Calculated properties

ZrCu₄ZnAl₂ (R3̄m) by r²SCAN → hyperbolic window width 0.00 eV, average interband ε₂ between 800 and 2500 nm 33
Y₄Ni₃Ru (P4/mmm) by r²SCAN → hyperbolic window width 0.00 eV, average interband ε₂ between 800 and 2500 nm 33
Y2Zn2Sn (Cmmm) by r²SCAN → hyperbolic window width 0.00 eV, average interband ε₂ between 800 and 2500 nm 22
SrHgSn (P6₃mc) by r²SCAN → hyperbolic window width 0.00 eV, average interband ε₂ between 800 and 2500 nm 18
Ru₃Rh₃Pt (P6₃/m) by r²SCAN → hyperbolic window width 0.00 eV, average interband ε₂ between 800 and 2500 nm 100
BaAu2Al (Pnma) by r²SCAN → hyperbolic window width 0.00 eV, average interband ε₂ between 800 and 2500 nm 37
RhAg3Zn4 (P4/mmm) by r²SCAN → hyperbolic window width 0.00 eV, average interband ε₂ between 800 and 2500 nm 38
Sc₂AsSe (R3̄m) by r²SCAN → hyperbolic window width 0.00 eV, average interband ε₂ between 800 and 2500 nm 3.5
Ba₃Cu₂Ga₉ (Immm) by r²SCAN → hyperbolic window width 0.00 eV, average interband ε₂ between 800 and 2500 nm 38
Y₆C₂O₃N (C2/m) by r²SCAN → hyperbolic window width 0.00 eV, average interband ε₂ between 800 and 2500 nm 0.39
Y₃Cu₈Al₃ (Immm) by r²SCAN → hyperbolic window width 0.00 eV, average interband ε₂ between 800 and 2500 nm 54
Ba₄Ag₂N (I4/mmm) by r²SCAN → hyperbolic window width 0.07 eV, average interband ε₂ between 800 and 2500 nm 16
Ag₄Sb₃S₈ (R3̄m) by r²SCAN → hyperbolic window width 0.00 eV, average interband ε₂ between 800 and 2500 nm 2.6
IrAuIn4 (P4/mmm) by r²SCAN → hyperbolic window width 0.00 eV, average interband ε₂ between 800 and 2500 nm 27
Ti2NiAl3 (P63/mmc) by r²SCAN → hyperbolic window width 0.00 eV, average interband ε₂ between 800 and 2500 nm 37
Y₆SiSe₂S₃ (C2/m) by r²SCAN → hyperbolic window width 0.00 eV, average interband ε₂ between 800 and 2500 nm 15
Ba₂AgAu₃Zn₄ (P4̄m2) by r²SCAN → hyperbolic window width 0.00 eV, average interband ε₂ between 800 and 2500 nm 36
Ir₄Zn₂SnGe (P4/mmm) by r²SCAN → hyperbolic window width 0.00 eV, average interband ε₂ between 800 and 2500 nm 16
SrPtAl (Pnma) by r²SCAN → hyperbolic window width 0.00 eV, average interband ε₂ between 800 and 2500 nm 35
CaLa2MgRu (P4/mmm) by r²SCAN → hyperbolic window width 0.00 eV, average interband ε₂ between 800 and 2500 nm 38
NiRh₂In₃ (P3̄m1) by r²SCAN → hyperbolic window width 0.00 eV, average interband ε₂ between 800 and 2500 nm 20
DyNi₄B (P6/mmm) by r²SCAN → hyperbolic window width 0.00 eV, average interband ε₂ between 800 and 2500 nm 46
Mg₂PtIn₈ (P4/mmm) by r²SCAN → hyperbolic window width 0.00 eV, average interband ε₂ between 800 and 2500 nm 79
Fe3Ga2 (R-3m) by r²SCAN → hyperbolic window width 0.00 eV, average interband ε₂ between 800 and 2500 nm 35
Zr₂RuGa₈ (P4/mmm) by r²SCAN → hyperbolic window width 0.00 eV, average interband ε₂ between 800 and 2500 nm 32
Ga4Al (P4/mmm) by r²SCAN → hyperbolic window width 0.00 eV, average interband ε₂ between 800 and 2500 nm 68
Y₅Te₆ (C2/m) by r²SCAN+rVV10 → hyperbolic window width 0.00 eV, average interband ε₂ between 800 and 2500 nm 7.9
Ca₃Ga₂Sn₂ (Immm) by r²SCAN → hyperbolic window width 0.58 eV, average interband ε₂ between 800 and 2500 nm 9.1
Ca2AlGe (Amm2) by r²SCAN → hyperbolic window width 0.41 eV, average interband ε₂ between 800 and 2500 nm 8.3
La2Pd3Zn4Ga (P-4m2) by r²SCAN → hyperbolic window width 0.00 eV, average interband ε₂ between 800 and 2500 nm 49
Y₃Rh₅Ga₂ (P4/mbm) by r²SCAN → hyperbolic window width 0.00 eV, average interband ε₂ between 800 and 2500 nm 33
YScPd (Pnma) by r²SCAN → hyperbolic window width 0.00 eV, average interband ε₂ between 800 and 2500 nm 28